Computed values

We ran r2SCAN meta-GGA on a dilute Au solute in Zr3Ru4Ga (P4/mmm) and found that its dissolution energy of gold is 0.37 eV, its enthalpy of dissolution per Au atom at saturation is 0.71 eV and its Au-induced volume change per dopant atom is 5.2 Å^3.